DFT results

Calculations on cubic GaTa₄Te₄S₄ [F4̄3m] with HSE06 hybrid DFT yield a calculated least direct gap of 0.65 eV.
With HSE06 hybrid DFT, we obtain for trigonal Rb₆OSe₂ [P3̄m1] a calculated least direct gap of 2.68 eV and a calculated band gap with spin-orbit coupling of 2.66 eV.